r²SCAN run on monoclinic Ga4BaO7 [C2/c, #15] finished: magnetization M = 0.0 Bohr magnetons per atom
r²SCAN run on Sr8PbY3Cu8Nb4O32 [Immm] finished: magnetization M = 0.0 Bohr magnetons per atom
GGA-PBEsol run on Na2IrF6 [P-31m], +0.5% biaxial strain in the (0001) plane finished: magnetization M = 0.1 Bohr magnetons per atom
r²SCAN run on tetragonal MnCuRbSe2 [I-4m2, #119] finished: magnetization M = 0.0 Bohr magnetons per atom